DFT results

When ScSb2InO6 (space group R3) is calculated with r²SCAN (remark: doubtful), the cell volume (hexagonal axes, 30 atoms) is 458.6 Å³.
When Nd2Ti2O7 (space group P21) is calculated with r²SCAN, the cell volume is 546.0 Å³, the number of atoms in the cell is 44 and the volume per atom is 12.41 Å³.
We ran GGA-PBE on Fe3SSe2 (space group P63/mmc) and found that its cell volume (12 atoms) is 184.2 Å³.
We ran PET-OMAD-S (machine-learned potential) on ordered Si0.5Sn0.5 (space group P63/mmc) and found that its cell volume (8 atoms) is 214.7 Å³.
We ran optB88-vdW on β-brass (CuZn) (space group Pm-3m) and found that its cell volume is 25.80 Å³ and its number of atoms in the cell is 2.
We ran r²SCAN on Au2Al (space group I41/amd) and found that its cell volume is 206.9 Å³, its number of formula units Z is 4 and its volume per atom is 17.24 Å³.
We ran r²SCAN on Pb4ZnBeSi4O14 (space group P-4) and found that its cell volume is 324.7 Å³, its number of formula units Z is 1 and its volume per atom is 13.53 Å³.
When Ba2N (space group R-3m) is calculated with vdW-DF3-opt2, the cell volume (hexagonal axes, Z = 3) is 305.6 Å³.